1. ScMgAg [P4/mmm, no. 123]: r2SCAN meta-GGA bulk modulus B_0 65 GPa
2. Hf2TaNbC4 [P4/mmm, no. 123]: MACE-MPA-0 (machine-learned potential) bulk modulus B_0 313 GPa